| formula | space group | functional | result |
|---|---|---|---|
| Cd2 Hg1 Mg2 Se5 | Imm2 | SevenNet-0 (machine-learned potential) | cell volume 578.9 Å³; number of formula units Z 2; volume per atom 28.95 Å³ |
| antifluorite Mg₂Si | - | PBE | cell volume (Z = 4) 257.2 Å³ |
| Be1 F4 K1 Li1 | P6₃ | r2SCAN+rVV10 | cell volume 183.8 Å³; number of formula units Z 2; volume per atom 13.13 Å³ |
| Cu3 Ga1 | I4/mmm | r2SCAN+rVV10 | cell volume 95.92 Å³; number of formula units Z 2; volume per atom 11.99 Å³ |
| Ru3 Si1 Sn2 | Cmmm | PBEsol | cell volume 180.8 Å³; number of atoms in the cell 12 |
| In1 S4 Sn1 Tl1 | Pmma | r2SCAN | cell volume 379.0 Å³; number of formula units Z 2 |
| Hg2 Mg1 S8 Zn5 | P3m1 | PBEsol | cell volume 336.6 Å³; number of atoms in the cell 16 |
| As2 Be1 Cs1 K2 Rb1 | R3m | PBEsol | cell volume (hexagonal axes) 770.4 Å³; number of formula units Z 3 |
| Cu | - | PBE | cell volume (4 atoms) 47.58 Å³ |
| Br4 Cd1 Co1 | C222₁ | r2SCAN+U+rVV10 | cell volume 730.8 Å³; number of formula units Z 4 |
| As1 Ba2 | Fm3̄m | r2SCAN | cell volume (12 atoms) 483.5 Å³; volume per atom 40.29 Å³ |
| Be1 Cd2 Te3 | Cmc2₁ | r2SCAN+rVV10 | cell volume (Z = 4) 716.9 Å³ |
| Ge1 O6 Sn2 | P4₂/mnm | HSE06 | cell volume (18 atoms) 198.9 Å³ |
| Mg1 O5 Ti2 | C2/c | r2SCAN+U | cell volume (32 atoms) 337.9 Å³; volume per atom 10.56 Å³ |
| Mo4 Sn4 Ta1 | I4/m | r2SCAN | cell volume 345.1 Å³; number of formula units Z 2 |
| Ga1 Li1 N2 Sr1 | C2/m | r2SCAN | cell volume 777.6 Å³; number of formula units Z 12 |
| 3R-CuInO₂ | - | PBEsol | cell volume (hexagonal axes, 12 atoms) 164.2 Å³ |
| Hf1 S4 Se2 Ti2 | Cm | rev-vdW-DF2 | cell volume 375.0 Å³; number of formula units Z 2; volume per atom 20.83 Å³ |
| Ba3Ir2O9 | P63/mmc | r2SCAN | cell volume (Z = 2) 427.6 Å³ |
| Gd(NO3)(OH)2 | P21 | BEEF-vdW | cell volume 197.6 Å³; number of atoms in the cell 18; volume per atom 10.98 Å³ |
| N4 Ti1 V1 Zr2 | P3m1 | PBEsol | cell volume 82.52 Å³; number of formula units Z 1 |
| NaNCO | R3m | LDA | cell volume (hexagonal axes, Z = 3) 155.9 Å³ |
| C1 Mo3 N1 Ru1 | C2 | SOGGA | cell volume (Z = 2) 140.2 Å³ |
| Y3FeSb | Pm-3m | PET-OMat-S (machine-learned potential) | cell volume 132.8 Å³; number of atoms in the cell 5 |
| Co2 O4 Si1 | Fd3̄m | HSE06 | cell volume (56 atoms) 539.3 Å³; volume per atom 9.630 Å³ |
| Fe1 Ni2 Pt2 | Imm2 | EAM (force field) | cell volume 123.7 Å³; number of atoms in the cell 10; volume per atom 12.37 Å³ |
| As2 Ge1 S2 Te2 | Imm2 | r2SCAN | cell volume (Z = 2) 355.1 Å³ |
| Al3 N1 Sb2 | P3m1 | PET-MAD-S 1.6 (machine-learned potential) | cell volume 134.3 Å³; number of atoms in the cell 6 |
| B1 Nb2 P1 | P6₃/mmc | r2SCAN | cell volume (8 atoms) 113.4 Å³; volume per atom 14.17 Å³ |
| Nb4Al2CN | P-3m1 | PBE | cell volume 116.3 Å³; number of atoms in the cell 8 |
| As3 Pd1 Pt4 Sr2 | P4̄m2 | r2SCAN | cell volume (Z = 1) 198.8 Å³; volume per atom 19.88 Å³ |
| N4 Pb1 Si1 Zn2 | Pm | SG4 | cell volume (8 atoms) 100.0 Å³; volume per atom 12.51 Å³ |